Calculated properties

BaMnS3 (C2/c)
functional: DFT-r2SCAN
electric field gradient Vzz at Ba: 8.54 ×10²¹ V/m²
barium electric field gradient (EFG) asymmetry parameter: 0.05
size of the Ba NMR quadrupolar coupling CQ: 48.8 MHz
frequency of the uppermost Ba NQR line: 24.4 MHz
electric field gradient Vzz at Mn: -1.35 ×10²¹ V/m²
manganese electric field gradient (EFG) asymmetry parameter: 0.68